Calculated properties

Crystal	Space group	System	Method	Remark	Result
Dion–Jacobson layered perovskite Ta3Ba2CsO10	-	substitutional N impurity at the O site (N(O)), site 2e at 0 0.5 0.5	r2SCAN with HSE06 band edges	further charges may be stable	photoluminescence linewidth at 300 K for recombination of a conduction-band electron with the defect in charge state 0 0.67 eV
tetragonal Mg3AsN	P4/mbm	-	r2SCAN shifted to the HSE06 gap	-	n(E ⊥ c) at 589 nm 3.25; c-axis refractive index at 589 nm 3.26
hexagonal Na3LaMn3O15As3	P6_3/m	-	r2SCAN+U	-	formation energy relative to the convex hull 0.0 meV per atom; ρ_calc 4.22 g/cm^3
orthorhombic RuMnCr2N	Amm2	-	r²SCAN	-	magnetic moment per atom 0.0 Bohr magnetons per atom
monoclinic Mg2Ge3O8	C2/m	at 300 K	r²SCAN	-	3rd-order/2nd-order force ratio in percent for thermal displacements with classical statistics 13; percentage of the inverse lifetime of heat-carrying phonons due to four-phonon collisions 2; 100 × κ_C/(κ_P + κ_C) 3
rhombohedral Gd4Si3S12	R3c	-	r²SCAN	-	Gd-projected mean phonon frequency 93 cm-1; Si-projected mean phonon frequency 394 cm-1; S-projected mean phonon frequency 249 cm-1
hexagonal CoFeAs	P-62m	-	r²SCAN	may be too low, without LO-TO splitting	phonon cutoff frequency 334 cm-1
IrPtZnGa	Pmmm	-	r²SCAN	-	unscreened Drude ħω_p 5.79 eV; smallest principal Drude plasma energy ħω_p 4.55 eV; lowest plasmon frequency 18.10 eV; negative of the ratio of the real to the imaginary part of the permittivity at 633 nm 0.08; solar absorptance of an opaque sample 41 %; light transmittance τ_v of a 10 nm layer 28 %
Bi2OSe2	Cmc21	-	r2SCAN+rVV10	-	cell volume per atom 24 Å³ per atom
triclinic Nb2S9	P-1	-	r2SCAN and r2SCAN+rVV10	-	static dielectric constant ε_0 7
LuAu4	I4/m	-	r²SCAN	metallic, and in good metals electrons carry most of the heat	electronic contribution to the thermal conductivity at 300 K (Wiedemann–Franz law) 67 W m-1 K-1; B/G 3.67; longitudinal wave speed c_L 3.27 km s⁻¹; sound velocity v_T (shear mode) 1.46 km s⁻¹; mean sound velocity v_m 1.65 km s⁻¹; characteristic Debye temperature Θ 185 K; κ_ph,min 0.49 W m-1 K-1
Ba2BiTaO6	C2/m	-	r²SCAN	-	bulk modulus B_0 137 GPa
monoclinic Ca4PI5	C2/m	-	r²SCAN	-	cell volume per atom 36 Å³ per atom
rhombohedral Zn5Be2S7	R3m	+2% biaxial strain in the (0001) plane	r²SCAN	-	theoretical VBM–CBM gap 3.1 eV
VWIr6	P-6m2	-	r²SCAN	-	enthalpy of formation -0.5 eV per atom
triclinic BaPdI4O12	P1	-	r²SCAN	-	m_h* (21° from b*) 6.5 m₀; effective hole mass along a direction tilted 6° from the normal to the a–b plane 29 m₀; hole effective mass at 6 degrees from the crystallographic a direction 35 m₀
tetragonal Al14Ca12O33	I-4	hole transport	HSE06+SOC	The holes are so heavy that they may hop rather than move in bands, which the calculation assumes	peak relaxation-time-normalized power factor at 300 K 0.073 ×10¹⁰ W/(m K² s); peak relaxation-time-normalized power factor at 600 K 0.039 ×10¹⁰ W/(m K² s); peak relaxation-time-normalized power factor at 900 K 0.026 ×10¹⁰ W/(m K² s)
tetragonal Ti2Sr3O5F4 (001) surface	I4/mmm	terminated by TiO2 over SrO, from the bulk band edges	HSE06	-	surface EA 3.4 eV
triclinic V7TaLu3SiO24	P1	-	HSE06	-	energy above the convex hull of competing phases 101 meV per atom
InGa3P3As	R3m	on the lattice of InGa3P3Sb	PBEsol	-	frequency of the lowest Γ-point optical mode (negative values denote imaginary frequencies) 50.33 cm-1
Cu4HfSe4	P-43m	-	r²SCAN	-	shear modulus 31 GPa; Young's modulus 80 GPa
orthorhombic HfRbF5	Cmce	substitutional Nb impurity at the Hf site (Nb(Hf))	HSE06	-	E(+/0) - E_VBM 5.07 eV; donor ionization energy (+/0) 4.05 eV; acceptor ionization energy (0/−) 7.01 eV; E_CBM - E(0/−) 2.10 eV
tetragonal Pt7YP2	I4/mmm	-	r²SCAN	-	free-carrier plasma frequency 4.20 eV; root mean square (RMS) electron velocity on the Fermi surface 5.74 ×10⁵ m/s; product of electrical resistivity ρ and carrier mean free path λ 19.8 ×10⁻¹⁶ Ω m²; minimum unscreened plasma frequency 4.16 eV; max. plasma freq. 4.28 eV; product of resistivity and electron mean free path along the most favourable axis 19.3 ×10⁻¹⁶ Ω m²
triclinic C8H14AgNO5S	P-1	-	r2SCAN+rVV10	-	average net Bader charge per Ag atom 0.65 e; average net Bader charge per C atom 0.01 e; average net Bader charge per O atom -1.33 e; average net Bader charge per N atom -1.22 e; average net Bader charge per H atom 0.27 e; average net Bader charge per S atom 3.39 e
triclinic TiHfO4	P-1	-	r²SCAN	-	effective hole mass along a direction tilted 16° from the c axis 1.5 m₀; valence-band hole effective mass at an angle of 10° to the reciprocal axis a* 2.9 m₀; m_h* (14° from b*) 4.1 m₀
BaCu6P2	P4/mmm	-	r²SCAN	-	real part of the dielectric constant at a wavelength of 633 nm 1.1; imaginary permittivity ε″ at 633 nm 14
triclinic C5H12Cl2N4OZn	P-1	-	r2SCAN+rVV10	-	electron density-of-states effective mass 6.6 m₀; CB effective density of states at 300 K 4.2e+20 per cm³; ΔE to next CB 0.06 eV; hole effective mass m_h* 9.5 m₀; DOS effective mass m*_DOS (holes) 8.2 m₀; effective density of states in the valence band at 300 K 5.9e+20 per cm³
FexNi1−xSi (x = 0.75)	P2_13	random solid solution	r²SCAN	-	mixing energy per atom (ΔE_mix) -32.5 meV per atom; regular-solution coefficient of the mixing energy -0.346 eV per shared site; ρ_calc 6.48 g/cm^3; unit-cell volume increase over the Vegard value -1.5 %
triclinic Y16Si12S	P1	no spin	r²SCAN	-	ρ_calc 4.25 g/cm^3; crystal binding energy relative to isolated atoms 5.13 eV per atom; N(E_F) 0.046 per eV per atom
Li13I17	C2	-	G0W0@r2SCAN (with r2SCAN's spin-orbit coupling added)	-	theoretical lowest direct G₀W₀ quasiparticle gap including SOC 2.87 eV; theoretical energy of the minimum direct gap above E_g in G₀W₀ with SO coupling 0.13 eV
trigonal SbS	P-3m1	-	r2SCAN+D3(BJ)	-	cell volume per atom 26 Å³ per atom
cubic antiperovskite Ca3GeO	Pm-3m	holes	HSE06+SOC	-	Seebeck coefficient (1e+18 cm⁻³ doping, 300 K) 313 uV/K; Seebeck coefficient (1e+19 cm⁻³ doping, 300 K) 144 uV/K; Seebeck coefficient (1e+20 cm⁻³ doping, 300 K) 62 uV/K